DFT results

Compound; Space group; Method; Remark; Result
Cd5OS4; I-4m2; r2SCAN + SOC; The undoped crystal's own electrons and holes change the coefficient by 10 μV/K or more up to 10¹⁸ per cm³ at 900 K, and the second set's often at heavier doping and lower temperature too. Those values hang on the gap, and on giving electrons and holes the same relaxation time. r2SCAN usually makes a gap too narrow; undoped conductivity σ divided by scattering time τ at 900 K 0.0076 ×10¹⁸ per Ω m s
SnNb3S6; P6_322; HSE06 + SOC; -; "undoped conductivity σ divided by scattering time τ at 300 K 120 ×10¹⁸ per Ω m s; undoped conductivity σ divided by scattering time τ at 600 K 120 ×10¹⁸ per Ω m s; undoped conductivity σ divided by scattering time τ at 900 K 120 ×10¹⁸ per Ω m s"
CaPdBN; P4/nmm; HSE06 + SOC; -; "undoped conductivity σ divided by scattering time τ at 300 K 5.3 ×10¹⁸ per Ω m s; undoped conductivity σ divided by scattering time τ at 600 K 15 ×10¹⁸ per Ω m s; undoped conductivity σ divided by scattering time τ at 900 K 29 ×10¹⁸ per Ω m s"
AuGaO2; R-3m; HSE06 + SOC; -; "undoped electrical conductivity over relaxation time along the a axis at 600 K 0.00092 ×10¹⁸ per Ω m s; undoped electrical conductivity over relaxation time along the a axis at 900 K 0.035 ×10¹⁸ per Ω m s; intrinsic electrical conductivity in the c direction divided by the relaxation time at 600 K 0.00077 ×10¹⁸ per Ω m s; intrinsic electrical conductivity in the c direction divided by the relaxation time at 900 K 0.031 ×10¹⁸ per Ω m s"
Ba2MgBiSb; Cmc2_1; r2SCAN + SOC; The undoped crystal's own electrons and holes change the coefficient by 10 μV/K or more up to 10¹⁸ per cm³ at 900 K, and the second set's often at heavier doping and lower temperature too. Those values hang on the gap, and on giving electrons and holes the same relaxation time. r2SCAN usually makes a gap too narrow. HSE06 gives these bands a gap of 0.82 eV; "undoped electrical conductivity over relaxation time along the a axis at 600 K 0.0060 ×10¹⁸ per Ω m s; undoped electrical conductivity over relaxation time along the a axis at 900 K 0.11 ×10¹⁸ per Ω m s; b-axis electrical conductivity per relaxation time σ/τ of the undoped material at 600 K 0.0022 ×10¹⁸ per Ω m s; b-axis electrical conductivity per relaxation time σ/τ of the undoped material at 900 K 0.037 ×10¹⁸ per Ω m s; intrinsic electrical conductivity in the c direction divided by the relaxation time at 600 K 0.0020 ×10¹⁸ per Ω m s; intrinsic electrical conductivity in the c direction divided by the relaxation time at 900 K 0.041 ×10¹⁸ per Ω m s"
wurtz-stannite Ag2CdSiS4; -; r2SCAN + SOC; -; "undoped electrical conductivity over relaxation time along the a axis at 900 K 0.00055 ×10¹⁸ per Ω m s; b-axis electrical conductivity per relaxation time σ/τ of the undoped material at 900 K 0.00040 ×10¹⁸ per Ω m s; intrinsic electrical conductivity in the c direction divided by the relaxation time at 900 K 0.00043 ×10¹⁸ per Ω m s"
KAuO2 (potassium aurate(III)); Pmmm; r2SCAN + SOC; -; "undoped electrical conductivity over relaxation time along the a axis at 900 K 0.0012 ×10¹⁸ per Ω m s; b-axis electrical conductivity per relaxation time σ/τ of the undoped material at 900 K 0.00021 ×10¹⁸ per Ω m s; intrinsic electrical conductivity in the c direction divided by the relaxation time at 900 K 0.00059 ×10¹⁸ per Ω m s"
Mg2Ir5B2As; P4/mbm; r2SCAN + SOC; The undoped crystal's own electrons and holes change the coefficient by 10 μV/K or more up to 10²¹ per cm³ at 300 K, up to 10²¹ at 600 K and up to 10²¹ at 900 K, and the second set's often at heavier doping and lower temperature too. Those values, of which some even have their sign reversed, hang on the overlap, and on giving electrons and holes the same relaxation time. r2SCAN can close a real gap; "undoped electrical conductivity over relaxation time along the a axis at 300 K 110 ×10¹⁸ per Ω m s; undoped electrical conductivity over relaxation time along the a axis at 600 K 110 ×10¹⁸ per Ω m s; undoped electrical conductivity over relaxation time along the a axis at 900 K 110 ×10¹⁸ per Ω m s; intrinsic electrical conductivity in the c direction divided by the relaxation time at 300 K 510 ×10¹⁸ per Ω m s; intrinsic electrical conductivity in the c direction divided by the relaxation time at 600 K 510 ×10¹⁸ per Ω m s; intrinsic electrical conductivity in the c direction divided by the relaxation time at 900 K 510 ×10¹⁸ per Ω m s"
Hf3Ir5B2; P4/mbm; r2SCAN + SOC; The undoped crystal's own electrons and holes change the coefficient by 10 μV/K or more up to 10²¹ per cm³ at 300 K, up to 10²¹ at 600 K and up to 10²¹ at 900 K, and the second set's often at heavier doping and lower temperature too. Those values, of which some even have their sign reversed, hang on the overlap, and on giving electrons and holes the same relaxation time. r2SCAN can close a real gap. HSE06 gives these bands no gap; "undoped conductivity σ divided by scattering time τ at 300 K 470 ×10¹⁸ per Ω m s; undoped conductivity σ divided by scattering time τ at 600 K 470 ×10¹⁸ per Ω m s; undoped conductivity σ divided by scattering time τ at 900 K 470 ×10¹⁸ per Ω m s"
Hf2ZrSe6; C2/m; r2SCAN + SOC; The undoped crystal's own electrons and holes change the coefficient by 10 μV/K or more up to 10¹⁸ per cm³ at 600 K and up to 10¹⁹ at 900 K, and the second set's often at heavier doping and lower temperature too. Those values hang on the gap, and on giving electrons and holes the same relaxation time. r2SCAN usually makes a gap too narrow. HSE06 gives these bands a gap of 0.77 eV; "intrinsic electrical conductivity in the most conductive direction divided by the relaxation time at 300 K 0.00046 ×10¹⁸ per Ω m s; intrinsic electrical conductivity in the most conductive direction divided by the relaxation time at 600 K 0.12 ×10¹⁸ per Ω m s; intrinsic electrical conductivity in the most conductive direction divided by the relaxation time at 900 K 0.99 ×10¹⁸ per Ω m s; undoped conductivity-to-relaxation-time ratio in the second most conductive principal direction at 300 K 0.00040 ×10¹⁸ per Ω m s; undoped conductivity-to-relaxation-time ratio in the second most conductive principal direction at 600 K 0.11 ×10¹⁸ per Ω m s; undoped conductivity-to-relaxation-time ratio in the second most conductive principal direction at 900 K 0.89 ×10¹⁸ per Ω m s"
In2AlSb3; I-4m2; r2SCAN + SOC; The undoped crystal's own electrons and holes change the coefficient by 10 μV/K or more up to 10¹⁹ per cm³ at 900 K, and the second set's often at heavier doping and lower temperature too. Those values hang on the gap, and on giving electrons and holes the same relaxation time. r2SCAN usually makes a gap too narrow. HSE06 gives these bands a gap of 0.70 eV; "undoped electrical conductivity over relaxation time along the a axis at 300 K 4.8e-05 ×10¹⁸ per Ω m s; undoped electrical conductivity over relaxation time along the a axis at 600 K 0.018 ×10¹⁸ per Ω m s; undoped electrical conductivity over relaxation time along the a axis at 900 K 0.17 ×10¹⁸ per Ω m s; intrinsic electrical conductivity in the c direction divided by the relaxation time at 600 K 0.014 ×10¹⁸ per Ω m s; intrinsic electrical conductivity in the c direction divided by the relaxation time at 900 K 0.13 ×10¹⁸ per Ω m s"
Ca3AlAs3; Pnma; r2SCAN + SOC; The undoped crystal's own electrons and holes change the coefficient by 10 μV/K or more up to 10¹⁸ per cm³ at 900 K, and the second set's often at heavier doping and lower temperature too. Those values hang on the gap, and on giving electrons and holes the same relaxation time. r2SCAN usually makes a gap too narrow. HSE06 gives these bands a gap of 1.26 eV; "undoped electrical conductivity over relaxation time along the a axis at 600 K 0.00012 ×10¹⁸ per Ω m s; undoped electrical conductivity over relaxation time along the a axis at 900 K 0.0059 ×10¹⁸ per Ω m s; b-axis electrical conductivity per relaxation time σ/τ of the undoped material at 600 K 0.00045 ×10¹⁸ per Ω m s; b-axis electrical conductivity per relaxation time σ/τ of the undoped material at 900 K 0.024 ×10¹⁸ per Ω m s; intrinsic electrical conductivity in the c direction divided by the relaxation time at 600 K 9.7e-05 ×10¹⁸ per Ω m s; intrinsic electrical conductivity in the c direction divided by the relaxation time at 900 K 0.0044 ×10¹⁸ per Ω m s"